Computed values

Calculations on monoclinic C$_{9}$H$_{13}$NO$_{4}$ [P2$_{1}$] with HSE06 hybrid DFT yield a calculated band-gap energy of 5.46 eV.